[r2SCAN] Sc8CO3N3 in R-3m: bulk modulus K = 171 GPa
[HSE06] MgAg3Zn3, (0001) surface slab, about 9 Å thick (on the ordered crystal's own axes), with Hg for the outermost Ag: WF = 4.31 eV
[r²SCAN+rVV10] cubic Cr3Si(111)/hexagonal PtSb(10-10) junction: work of separation W_sep = 3.16 J/m2, shortest distance across the interface = 2.44 Å, Φ(Cr3Si) − Φ(PtSb) = -0.482 eV
[r2SCAN] MnPd8Te2 in C2/m: ρλ along the worst axis = 31.6 ×10⁻¹⁶ Ω m²
[r2SCAN] CrH2 in I4/mmm: real dielectric function ε1(633 nm) = 3.3, optical dielectric constant (imaginary part, 633 nm) = 16
[r2SCAN] Mn2FePd8 in C2/m: magnetic moment = 0.00 Bohr magnetons per atom
[OFR2] Mg2ZnS2Se in I4mm: reciprocal of the direction-averaged inverse hole effective mass = 0.579 mₑ
[r2SCAN] WRuIr2Pt in Cm: E_form = -0.28 eV/atom